With r²SCAN+rVV10, we obtain for BPBr$_6$ [Pnma, No. 62] an energy above hull of 0.0 meV/atom, a cohesive energy of 2.86 eV/atom and a density of 3.72 g/cm³.